Simulation summary

- Pd₂ZrBaSb₂ (P3̄m1): r2SCAN+rVV10 calculated band gap E_g 0.00 eV
- Ba4Sm2Cu2O9 (P-4n2): r2SCAN shifted to the HSE06 gap (remark: 4f levels left out) direct optical absorption onset E_onset at 1 μm⁻¹ 3.64 eV, calculated absorption onset energy minus bandgap 0.00 eV, direct optical absorption onset E_onset at 10 μm⁻¹ 3.65 eV, direct absorption coefficient at 589 nm 0.00 per μm, theoretical maximum power conversion efficiency of a 0.5 μm thick solar cell from direct absorption 0.8 %